[PET-MAD-S 1.6 (machine-learned potential)] Li2Co3TaO8 [R-3m]: unit cell volume (hexagonal axes) = 404.0 Å³, number of atoms in the cell = 42